First-principles data

K2SeS4 [C2/m] / r²SCAN+rVV10 / net spin moment: 0.0 μB per atom
In3Ho [Pm-3m] / r2SCAN (remark: 4f moments left out) / net spin moment: 0.0 μB per atom